DFT results

Within r2SCAN+rVV10, Hg₂GeSe₄ in I4̄, No. 82 is found to have a ΔE_hull of 0.0 meV per atom, an atomization energy per atom of 2.62 eV per atom, a density of 7.10 g/cc and an energy of formation including the spin-orbit interaction of -0.295 eV per atom. Experiment gives it a density of 7.179 g/cm³ (tetragonal, low-temperature modification, calculated from X-ray cell).

Within DFT (r2SCAN), Cu3SbF12 in Im-3m is found to have a calculated Eg of 0.0 eV.

Cu₅PSe₄Cl₂ in Amm2, No. 38 was studied in r2SCAN shifted to the HSE06 gap, where its n (E ∥ a, λ = 589 nm) equals 3.52, its nb(589 nm) equals 3.64 and its n (E ∥ c, λ = 589 nm) equals 3.43.

Mg₂Pd₄Au₃ in C2/m, No. 12 was studied in DFT (r2SCAN), where its unscreened Drude plasma frequency ħω_p equals 5.34 eV, its lowest principal unscreened plasma frequency equals 4.63 eV, its plasmonic quality factor −ε1/ε2 at 633 nm equals 0.43, its solar absorptance of an opaque sample equals 36 %, its visible light transmittance of a 10 nm film equals 29 % and its hyperbolic spectral bandwidth Δ(ħω) equals 0.00 eV.

PtGeS in Pca2₁, No. 29 was studied in DFT (r2SCAN) (remark: signs depend on the cell's orientation), where its ionic contribution to the clamped EO tensor element r33 equals -0.38 pm/V, its ionic contribution to the clamped EO tensor element r51 equals -0.04 pm/V, its ionic contribution to the clamped EO tensor element r42 equals -0.02 pm/V, its ionic contribution to the clamped EO tensor element r13 equals 0.18 pm/V and its ionic contribution to the clamped EO tensor element r23 equals 0.38 pm/V.

Within r2SCAN with HSE06 band edges, the Ba vacancy (V_{Ba}) in BaNb₂O₆ in Pbam, No. 55 (Δμ at the growth limit of lowest defect ΔHf) is found to have a formation energy (charge +2, Fermi level at VBM) of 2.20 eV, a formation energy (charge +1, Fermi level at VBM) of 2.82 eV and a formation energy (charge -2, Fermi level at VBM) of 5.28 eV.

Within r2SCAN shifted to the HSE06 gap, MgGa₂TiO₆ in R3, No. 146 is found to have a no(589 nm) of 2.07 and a n (E ∥ c, λ = 589 nm) of 2.01.

Within DFT-PBEsol, LiBaBiCl₆ in P312, No. 149 is found to have an electron band mass of 0.80 mₑ.